Computed values

## Zr₂CdO₂ (I4/mmm)
r²SCAN results
B0: 118 GPa

## YCsGeBr₆ (P312)
HSE06 results
calculated band gap: 4.44 eV

## Hg₄Na₄K₃ (Immm)
r²SCAN results
L* (CIELAB colour): 90
CIE 1976 a* coordinate: 0.00
b* coordinate in CIELAB colour space: -2
CIELAB chroma C*: 2

## Mo₂C (P3̄1m)
r²SCAN results
phonon energy at which the cumulative resistivity at 77 K reaches 50% of its total: 16 meV